Calculated properties

PET-OMat-S (machine-learned potential) predicts that Cu₃V in Pm-3m has a volume of the unit cell of 51.83 Å³ and a number of atoms in the cell of 4.
HISS predicts that EuCsS₂ in P6₃/mmc has a volume of the unit cell (Z = 2) of 239.2 Å³ and a volume per atom of 29.90 Å³.
PET-OMat-S (machine-learned potential) predicts that Ag₄Cu₄Ru in I4/mmm has a volume of the unit cell of 266.5 Å³ and a number of formula units Z of 2.
rVV10 gives NbTaCa₄N₆ in C2 a volume of the unit cell of 318.4 Å³ and a number of atoms in the cell of 24.